Computed values

According to DFT (PBE), CrMnPAs (P3m1) (remark: another spin order may be lower) has a net magnetic moment of 3.82 μB/formula unit.
According to DFT (r2SCAN), Ca₄Pt (I4/mmm, no. 139) has a net magnetic moment of 0.00 μB/formula unit.
According to DFT (r2SCAN), Mg₁₀Pd₁₁Au₂ (I4/mmm, no. 139) has a net magnetic moment of 0.00 μB/formula unit.
According to DFT (r2SCAN), LiN (Immm, no. 71) has a net magnetic moment of 0.00 μB/formula unit.
At the r2SCAN+rVV10 level, Na₂Ru(OH)₆ (P1̄, no. 2) shows a net magnetic moment of 0.00 μB/formula unit.
According to DFT (r2SCAN), LaCrZr₂N₄ (Cmcm, no. 63) has a net magnetic moment of 0.00 μB/formula unit.
At the hybrid DFT (HSE06) level, CaIn₂S₄ (P3̄m1, no. 164) shows a net magnetic moment of 0.00 μB/formula unit.
At the DFT (r2SCAN) level, tetragonal BiFeO₃ shows a net magnetic moment of 0.00 μB/formula unit.
According to DFT (PBEsol), Co₃Ge (Pm3̄m, no. 221) has a net magnetic moment of 1.54 μB/formula unit.
At the r2SCAN+U level, Na2NiPdF6 (Pc) shows a net magnetic moment of 0.00 μB/formula unit.
At the DFT (LDA) level, AgPd₂Te₃Se₃ (R3, no. 146) shows a net magnetic moment of 0.00 μB/formula unit.
At the DFT (r2SCAN) level, Ti₃Pd₃Si₂P (P6̄2m, no. 189) shows a net magnetic moment of 0.00 μB/formula unit.
According to DFT (r2SCAN), grattarolaite (Fe3PO7) (R3m) (remark: not the ground state) has a net magnetic moment of 15.00 μB/formula unit.
At the r2SCAN+U level, MnAs2O4 (P42/mbc) shows a net magnetic moment of 0.00 μB/formula unit.
According to r2SCAN+rVV10, BeFe₄S₅ (P4/n, no. 85) has a net magnetic moment of 0.00 μB/formula unit.
At the DFT (r2SCAN) level, SrCo₄As₁₂ (Im3̄, no. 204) shows a net magnetic moment of 2.00 μB/formula unit.